First-principles data

crystal	symmetry	functional	remark	energy of mixing from Ba2ScAsO6 and Ba2ScAsS6 in the Fm-3m structure [meV/atom]
ScBa₂AsS₂O₄	I4/mmm, no. 139	rVV10	doubtful: it includes the strain energy of another functional's geometry	240.6